Calculated properties

Formula; Space group; Functional; Direct optical absorption onset E_onset at 1 μm⁻¹ [eV]; Computed E_onset − E_g [eV]; Direct optical absorption onset E_onset at 10 μm⁻¹ [eV]; Direct absorption coefficient at 589 nm [per μm]; Ideal solar cell efficiency for a 0.5 μm thick absorber with direct absorption only [%]
CoGaIO6; P-31c; r2SCAN shifted to the HSE06 gap; 3.75; 0.69; 4.32; 0.00; 0.8